Simulation summary

crystal & space group & functional & unit cell volume [Å³] & number of formula units Z \\
\hline
WTaC2 & Pmm2 & HISS & 42.87 & 1 \\